First-principles data

DFT (PBEsol) gives CSi7 [P3m1, No. 156] a volume of 17.5 Å³ per atom.